First-principles data

r2SCAN run on rhombohedral La2Ir3Sn (R-3m, rhombohedral) finished: unscreened plasma energy of free electrons = 4.10 eV, least unscreened plasma energy over polarisations = 3.58 eV, lowest plasmon = 12.88 eV, plasmonic quality −ε1/ε2 at 633 nm = 0.07, sunlight absorbed by an opaque piece = 41 %, daylight through a 10 nm film = 24 %
r2SCAN run on tetragonal SrCd2Ga2 (I4/mmm, tetragonal) finished: unscreened plasma energy of free electrons = 5.68 eV, least unscreened plasma energy over polarisations = 5.11 eV, lowest plasmon = 10.69 eV, sunlight absorbed by an opaque piece = 42 %, daylight through a 10 nm film = 24 %, width of hyperbolic range = 0.00 eV
r2SCAN run on orthorhombic Eu2In (Pnma, orthorhombic) finished: unscreened plasma energy of free electrons = 1.41 eV, least unscreened plasma energy over polarisations = 1.19 eV, lowest plasmon = 10.49 eV, plasmonic quality −ε1/ε2 at 633 nm = 0.12, sunlight absorbed by an opaque piece = 48 %, daylight through a 10 nm film = 35 %
r2SCAN+rVV10 run on Y4SbAs2Se (P2/m) finished: unscreened plasma energy of free electrons = 3.73 eV, least unscreened plasma energy over polarisations = 3.65 eV, lowest plasmon = 1.07 eV, width of clear window above plasmon = 0.06 eV, sunlight absorbed by an opaque piece = 64 %, daylight through a 10 nm film = 47 %
r2SCAN run on VRuRhGa (P4mm) finished: unscreened plasma energy of free electrons = 3.24 eV, least unscreened plasma energy over polarisations = 1.82 eV, lowest plasmon = 19.85 eV, sunlight absorbed by an opaque piece = 44 %, daylight through a 10 nm film = 15 %, width of hyperbolic range = 0.00 eV
r2SCAN run on tetragonal Au6InSn (P4/mmm, tetragonal) finished: unscreened plasma energy of free electrons = 6.56 eV, least unscreened plasma energy over polarisations = 6.05 eV, plasmonic quality −ε1/ε2 at 633 nm = 1.7, sunlight absorbed by an opaque piece = 22 %, daylight through a 10 nm film = 34 %, width of hyperbolic range = 0.00 eV
r2SCAN run on ZrCu5 (P6/mmm) finished: unscreened plasma energy of free electrons = 4.59 eV, least unscreened plasma energy over polarisations = 4.20 eV, lowest plasmon = 13.79 eV, plasmonic quality −ε1/ε2 at 633 nm = 0.38, sunlight absorbed by an opaque piece = 35 %, daylight through a 10 nm film = 26 %
r2SCAN run on tetragonal Ba2RhPd3Ge4 (P-4m2, tetragonal) finished: unscreened plasma energy of free electrons = 4.37 eV, least unscreened plasma energy over polarisations = 2.57 eV, lowest plasmon = 12.27 eV, plasmonic quality −ε1/ε2 at 633 nm = 0.63, sunlight absorbed by an opaque piece = 39 %, daylight through a 10 nm film = 39 %
r2SCAN run on tetragonal Hf2FeNi (P4/mmm, tetragonal) finished: unscreened plasma energy of free electrons = 5.07 eV, least unscreened plasma energy over polarisations = 4.81 eV, lowest plasmon = 18.52 eV, sunlight absorbed by an opaque piece = 45 %, daylight through a 10 nm film = 28 %, width of hyperbolic range = 0.00 eV
r2SCAN+rVV10 run on monoclinic Ba3Pd4Sb4 (C2/m, monoclinic) finished: unscreened plasma energy of free electrons = 2.97 eV, least unscreened plasma energy over polarisations = 2.05 eV, lowest plasmon = 11.58 eV, sunlight absorbed by an opaque piece = 55 %, daylight through a 10 nm film = 47 %, width of hyperbolic range = 0.00 eV
r2SCAN run on tetragonal Sc4Zr5 (I4/mmm, tetragonal) finished: unscreened plasma energy of free electrons = 2.96 eV, least unscreened plasma energy over polarisations = 2.72 eV, lowest plasmon = 7.14 eV, plasmonic quality −ε1/ε2 at 633 nm = 0.35, sunlight absorbed by an opaque piece = 38 %, daylight through a 10 nm film = 30 %
r2SCAN run on hexagonal Mg2RhGe (P63/mmc, hexagonal) finished: unscreened plasma energy of free electrons = 5.14 eV, least unscreened plasma energy over polarisations = 1.53 eV, lowest plasmon = 15.60 eV, plasmonic quality −ε1/ε2 at 633 nm = 0.07, sunlight absorbed by an opaque piece = 44 %
r2SCAN run on tetragonal CaPdBN (P4/nmm, tetragonal) finished: unscreened plasma energy of free electrons = 1.61 eV, least unscreened plasma energy over polarisations = 0.81 eV, sunlight absorbed by an opaque piece = 61 %, daylight through a 10 nm film = 52 %, width of hyperbolic range = 0.52 eV, mean interband ε2 from 800 to 2500 nm = 11
r2SCAN run on tetragonal Zr6CuAg (I4/mmm, tetragonal) finished: unscreened plasma energy of free electrons = 3.32 eV, least unscreened plasma energy over polarisations = 2.82 eV, lowest plasmon = 15.83 eV, plasmonic quality −ε1/ε2 at 633 nm = 0.44, sunlight absorbed by an opaque piece = 36 %, daylight through a 10 nm film = 23 %
r2SCAN run on hexagonal SrPdZn (P-6m2, hexagonal) finished: unscreened plasma energy of free electrons = 5.26 eV, least unscreened plasma energy over polarisations = 4.11 eV, lowest plasmon = 6.62 eV, plasmonic quality −ε1/ε2 at 633 nm = 0.60, sunlight absorbed by an opaque piece = 39 %
r2SCAN run on orthorhombic Ti3AuC (Cmcm, orthorhombic) finished: unscreened plasma energy of free electrons = 2.99 eV, least unscreened plasma energy over polarisations = 1.73 eV, lowest plasmon = 14.23 eV, plasmonic quality −ε1/ε2 at 633 nm = 0.07, sunlight absorbed by an opaque piece = 45 %, daylight through a 10 nm film = 29 %
r2SCAN run on MgSc4Se5 (I4/m) finished: unscreened plasma energy of free electrons = 4.00 eV, least unscreened plasma energy over polarisations = 3.46 eV, lowest plasmon = 2.22 eV, width of clear window above plasmon = 1.06 eV, plasmonic quality −ε1/ε2 at 633 nm = 1.1, sunlight absorbed by an opaque piece = 46 %
r2SCAN run on orthorhombic PdPtAl (Pnma, orthorhombic) finished: unscreened plasma energy of free electrons = 4.76 eV, least unscreened plasma energy over polarisations = 3.54 eV, lowest plasmon = 17.93 eV, plasmonic quality −ε1/ε2 at 633 nm = 0.19, sunlight absorbed by an opaque piece = 39 %, daylight through a 10 nm film = 24 %
r2SCAN run on tetragonal Ba2Au3In4Bi (P-4m2, tetragonal) finished: unscreened plasma energy of free electrons = 3.30 eV, least unscreened plasma energy over polarisations = 1.87 eV, lowest plasmon = 10.36 eV, plasmonic quality −ε1/ε2 at 633 nm = 0.26, sunlight absorbed by an opaque piece = 38 %, daylight through a 10 nm film = 27 %
r2SCAN run on orthorhombic Cu2Ag3Au2 (Cmmm, orthorhombic) finished: unscreened plasma energy of free electrons = 7.39 eV, least unscreened plasma energy over polarisations = 6.79 eV, plasmonic quality −ε1/ε2 at 633 nm = 2.0, sunlight absorbed by an opaque piece = 21 %, daylight through a 10 nm film = 43 %, width of hyperbolic range = 0.00 eV
r2SCAN run on tetragonal Zr5MnRu4 (P4/mmm, tetragonal) finished: unscreened plasma energy of free electrons = 3.83 eV, least unscreened plasma energy over polarisations = 3.46 eV, lowest plasmon = 12.17 eV, sunlight absorbed by an opaque piece = 43 %, daylight through a 10 nm film = 21 %, width of hyperbolic range = 0.00 eV
r2SCAN run on cubic PtRh5Se8 (F-43m, cubic) finished: unscreened plasma energy of free electrons = 2.39 eV, lowest plasmon = 5.37 eV, sunlight absorbed by an opaque piece = 50 %, daylight through a 10 nm film = 26 %, mean interband ε2 from 800 to 2500 nm = 19
r2SCAN run on tetragonal Sr2PtCu3Sn4 (P-4m2, tetragonal) finished: unscreened plasma energy of free electrons = 5.25 eV, least unscreened plasma energy over polarisations = 3.11 eV, lowest plasmon = 12.31 eV, plasmonic quality −ε1/ε2 at 633 nm = 0.81, sunlight absorbed by an opaque piece = 36 %, daylight through a 10 nm film = 42 %
r2SCAN run on CuAu2ZnAl (P21/m) finished: unscreened plasma energy of free electrons = 6.21 eV, least unscreened plasma energy over polarisations = 5.12 eV, plasmonic quality −ε1/ε2 at 633 nm = 0.74, sunlight absorbed by an opaque piece = 28 %, daylight through a 10 nm film = 22 %, width of hyperbolic range = 0.00 eV